Computed values

crystal, symmetry, theory, result
La4Cu6MnS10, P-1, r²SCAN, isochoric heat capacity CV at T = 50 K 166 J/(mol K); isochoric heat capacity CV at T = 100 K 330 J/(mol K); isochoric heat capacity CV at T = 200 K 454 J/(mol K); isochoric heat capacity CV at T = 298 K 489 J/(mol K); isochoric heat capacity CV at T = 600 K 514 J/(mol K); isochoric heat capacity CV at T = 1000 K 521 J/(mol K)
Mg₂Rh₂Si, "P4/mbm, #127", PBEsol+DMFT, Sommerfeld coefficient 6.020 mJ/(mol K²)
Fe₂NiB, "Pnma, #62", r²SCAN, energy above the convex hull 72 meV atom⁻¹; cohesive energy of the solid 5.19 eV atom⁻¹; DOS at the Fermi level 0.50 per eV per atom; unenhanced Sommerfeld coefficient γ 4.68 mJ/(mol K²); D_calc 7.70 g/cm³
Bi₃SiS₆, "Cmc2₁, #36", r2SCAN+rVV10, energy above the convex hull 99 meV atom⁻¹; cohesive energy of the solid 3.52 eV atom⁻¹; DOS at the Fermi level 0.47 per eV per atom; unenhanced Sommerfeld coefficient γ 11.0 mJ/(mol K²); D_calc 5.70 g/cm³; ΔHf (incl. SOC) -0.386 eV atom⁻¹
Ti₂NbGe₆, "C222, #21", PBEsol+DMFT, Sommerfeld coefficient 7.848 mJ/(mol K²)
Al₃As₂Sb, "P3m1, #156", GGA-PBEsol, softest optical mode frequency at q = 0 (negative if unstable) 50.35 cm⁻¹; orientation-averaged linear thermal expansion coefficient αL(300 K) 3.691 ×10⁻⁶ K⁻¹; CTE perpendicular to c at 300 K 3.860 ×10⁻⁶ K⁻¹; linear thermal expansivity along c at 300 K 3.355 ×10⁻⁶ K⁻¹; Grüneisen constant γ at 300 K 0.477; heat capacity at 300 K under constant pressure 134.40 J/(mol K)
La2GaP, Cmcm, "r2SCAN, harmonic", "upper-to-lower edge frequency ratio of the lowest phonon band gap (r2SCAN, 1 if no gap) 1.09; zero-point energy (r2SCAN) 24.9 meV atom⁻¹; vibrational contribution to the entropy at 298 K using the r²SCAN functional 156.0 J/(mol K)"
V4C2AsP3, Pm, PBEsol+DMFT, Sommerfeld coefficient 11.59 mJ/(mol K²)